DFT results

SrPd4B in Pnma
functional: r2SCAN
bulk modulus: 116 GPa

Ca₂Pt₃AuSi₄ in P-4m2
functional: r2SCAN
absorption of a small sphere in water (400 to 700 nm): 29 μm²/μm³
absorption of a small sphere in water (700 to 1350 nm): 4.6 μm²/μm³